Formula  Symmetry  Method  Remark  Result
Ga3BN4  #8  r²SCANh  -  magnetic moment per formula unit 0.00 μB
Y4Pt3Si  #31  DFT (r2SCAN)  -  net moment 0.00 μB/formula unit
Pb3TiO5  #4  r²SCANh  -  magnetic moment 0.00 μB per formula unit
NaLa(CO3)2  #26  DFT (r2SCAN)  -  net moment per formula unit 0.00 μB
CaPbTi2O6  #38  hybrid DFT (HSE06)  -  total spin moment 0.00 μB/formula unit
KCuMnCl6  #149  r²SCAN+rVV10  another spin order may be lower  total magnetic moment 5.03 μB per formula unit
BiNbO4  Pnna  r²SCANh  -  total spin moment 0.00 μB per formula unit
FeNi5  #65  DFT (r2SCAN)  -  total magnetic moment per formula unit 6.64 μB